Simulation summary

When Sc2MoGa3 [R-3m] is calculated with DFT-PBEsol, the cell volume (hexagonal axes, Z = 3) is 309.1 Å³. When Ni3Ca2O8 [C2/m] is calculated with r2SCAN+U, the cell volume (Z = 2) is 287.0 Å³. We ran DFT-r2SCAN on Zn3MgCsAs3 [Pmm2] and found that its cell volume is 192.9 Å³, its number of formula units Z is 1 and its volume per atom is 24.11 Å³. We ran DFT-PBEsol on Cu3Co [C2/m] and found that its cell volume is 88.55 Å³ and its number of atoms in the cell is 8. When IrZrYO6 [Pbca] is calculated with DFT-r2SCAN, the cell volume (Z = 8) is 858.2 Å³. When NiReP [Pnma] is calculated with PET-OMat-S (machine-learned potential), the cell volume is 145.3 Å³ and the number of atoms in the cell is 12. We ran r2SCAN+rVV10 on Pt4Ti3 [I4/mmm] and found that its cell volume is 220.4 Å³ and its number of formula units Z is 2. When Au4Ag5Cu2 [P2/m] is calculated with DFT-r2SCAN, the cell volume is 184.0 Å³, the number of formula units Z is 1 and the volume per atom is 16.73 Å³.